DFT results

[rSCAN] CaF2-type nickel disilicide: unit cell volume = 156.7 Å³, number of atoms in the cell = 12
[EAM (force field)] WNi4 [R-3m]: unit cell volume (hexagonal axes, 15 atoms) = 185.7 Å³
[SOGGA] LiSnCl3 [Pm]: unit cell volume (5 atoms) = 135.4 Å³
[MS2] B1 yttrium mononitride: unit cell volume = 116.2 Å³, number of formula units Z = 4
[DFT-r2SCAN] zinc-blende SnGe: unit cell volume = 230.0 Å³, number of formula units Z = 4
[MACE-MPA-0+D3(BJ) (machine-learned potential)] Ca3P2O8 [R-3m]: unit cell volume (hexagonal axes) = 450.0 Å³, number of atoms in the cell = 39
[PET-MAD-S 1.6 (machine-learned potential)] C7Sn [Cm]: unit cell volume (16 atoms) = 165.9 Å³
[MACE-MPA-0 (machine-learned potential)] Ba4Zr3HfO12 [P4/mmm]: unit cell volume = 305.7 Å³, number of formula units Z = 1, volume per atom = 15.28 Å³
[DFT-r2SCAN] Sc2NiZn [Cmmm]: unit cell volume = 136.1 Å³, number of atoms in the cell = 8
[r2SCAN+rVV10] Cs3PdH4F [P4/mmm]: unit cell volume (9 atoms) = 195.5 Å³
[DFT-r2SCAN] Ca2AlSi [Amm2]: unit cell volume (8 atoms) = 208.2 Å³
[DFT-r2SCAN] Pd2Au [C2/c]: unit cell volume = 190.0 Å³, number of formula units Z = 4, volume per atom = 15.84 Å³
[DFT-PBE] thortveitite-type manganese(II) pyrophosphate [C2/m]: unit cell volume = 262.6 Å³, number of atoms in the cell = 22
[DFT-HSE06] Ge3C [P63mc]: unit cell volume = 136.6 Å³, number of atoms in the cell = 8
[rev-vdW-DF2] GeBiS [C2/m]: unit cell volume = 323.4 Å³, number of atoms in the cell = 12
[DFT-PBEsol] YZn2Ga6 [P6/mmm]: unit cell volume = 162.0 Å³, number of atoms in the cell = 9